{"formula": "AuRbCsCl", "sg": "R3m", "xc": "r2SCAN+rVV10", "hole effective mass in the ab plane [m0]": 2.3}